Computed values

r2SCAN+D3(BJ) run on monoclinic TaB₂F₈ (C2/m, #12) finished: unit cell volume (22 atoms) = 300.7 Å³, volume per atom = 13.67 Å³
PET-OMat-S (machine-learned potential) run on cubic cobalt monogermanide (F4̄3m, #216) finished: cell volume V = 145.9 Å³, number of formula units Z = 4, volume per atom = 18.24 Å³